First-principles data

| formula | symmetry | theory | remark | result |
|---|---|---|---|---|
| Cu3Au-type LiAu3 | - | GGA-PBEsol | - | cell volume V (4 atoms) 63.18 Å³ |
| Mg5Te4S | R3m | r2SCAN+rVV10 | - | volume of the conventional unit cell (hexagonal axes) 930.0 Å³; number of atoms in the cell 30 |
| RbBr2 | C2/m | HSE | - | unit cell volume (12 atoms) 514.3 Å³ |
| Y-Ga compound YGa2 | P6/mmm | PET-MAD-S 1.6 (machine-learned potential) | - | cell volume (Z = 1) 62.06 Å³ |
| Ti-Co-Pt compound TiCo2Pt | P4/mmm | PET-OMat-S (machine-learned potential) | - | unit cell volume (Z = 1) 51.13 Å³ |
| NaCuCl4 | P21/c | r2SCAN+rVV10 | - | unit cell volume (Z = 2) 273.0 Å³ |
| TaNbS6 | Pm | r²SCAN | - | unit-cell volume (8 atoms) 153.0 Å³ |
| Hf5Ag3 | P4/mmm | N12 | - | unit cell volume (8 atoms) 158.4 Å³ |
| lanthanum yttrium scandium antimonide (La3YSc4Sb4) | I4mm | PET-MAD-S 1.6 (machine-learned potential) | - | unit cell volume 665.8 Å³; number of atoms in the cell 24 |
| wurtzite CuH | - | r²SCAN | - | volume of the unit cell (4 atoms) 31.48 Å³; volume per atom 7.870 Å³ |
| potassium bismuth titanium sulfide (KBiTiS4) | Pmma | r2SCAN+rVV10 | - | unit cell volume 381.9 Å³; number of atoms in the cell 14 |
| PbMgSSe | C2/m | HSE | - | volume of the unit cell (Z = 4) 463.5 Å³ |
| Au3PSe4 | P-3m1 | r²SCAN | - | unit cell volume 539.2 Å³; number of formula units Z 2; volume per atom 33.70 Å³ |
| alpha-V2O5 | - | r2SCAN+D3(BJ)-ATM | - | unit-cell volume (Z = 2) 175.0 Å³; volume per atom 12.50 Å³ |
| ErBi2O4Cl | P4/mmm | r²SCAN | - | cell volume (8 atoms) 132.0 Å³ |
| thorium rhenium boride (ThReB4) | Cmmm | r²SCAN | - | volume of the conventional unit cell 267.6 Å³; number of atoms in the cell 24; volume per atom 11.15 Å³ |
| Ti-Fe-Al compound Ti2FeAl3 | R-3m | r²SCAN | - | conventional cell volume (hexagonal axes) 271.1 Å³; number of formula units Z 3; volume per atom 15.06 Å³ |
| cesium indium chloride (Cs2InCl5) | P4/mmm | PET-OMat-S (machine-learned potential) | - | unit cell volume 305.4 Å³; number of atoms in the cell 8 |
| L12 Ni3Co | - | PET-OMat-S (machine-learned potential) | - | conventional cell volume 43.15 Å³; number of atoms in the cell 4; volume per atom 10.79 Å³ |
| bismuth aluminum iodide (BiAl2I7) | P21/m | r2SCAN+D4 | - | unit-cell volume (20 atoms) 870.0 Å³ |
| HfCl3Br | Pmn21 | optB88-vdW | - | unit cell volume 304.8 Å³; number of atoms in the cell 10; volume per atom 30.48 Å³ |
| PdNiSi2 | Pmn21 | GGA-PBE | - | cell volume 110.0 Å³; number of formula units Z 2 |
| zabuyelite (Li2CO3) | C2/c | HSE | - | conventional cell volume 234.7 Å³; number of formula units Z 4 |
| NaTa3BS4 | Pm | r²SCAN | - | unit cell volume 330.3 Å³; number of formula units Z 2; volume per atom 18.35 Å³ |
| AsF5 | I4/m | PBE+D3 | doubtful: it relaxed to a cell whose proportions differ from the given one's by over 8% | cell volume 148.1 Å³; number of atoms in the cell 12 |
| magnesium lead oxide (Mg2PbO4) | Fd-3m | MACE-MPA-0 (machine-learned potential) | - | conventional cell volume (Z = 8) 695.3 Å³ |
| K2BaGeO4 | I-4 | WC | - | unit-cell volume (Z = 2) 315.9 Å³ |
| OsB2 | R-3m | r²SCAN | - | conventional cell volume (hexagonal axes, Z = 3) 81.09 Å³ |
| Ag2NiSn | Fm-3m | AM05 | - | unit cell volume 260.3 Å³; number of atoms in the cell 16; volume per atom 16.27 Å³ |
| cesium bismuth sulfide (Cs4Bi2S5) | Cm | r2SCAN+rVV10 | - | unit cell volume 849.4 Å³; number of formula units Z 2 |
| bismuth tin telluride (Bi4SnTe7) | P-3m1 | optB86b-vdW | - | conventional cell volume (Z = 1) 410.6 Å³; volume per atom 34.22 Å³ |
| CdHg3Te4 | R3m | Stillinger-Weber (force field) | - | unit cell volume (hexagonal axes, 24 atoms) 810.5 Å³ |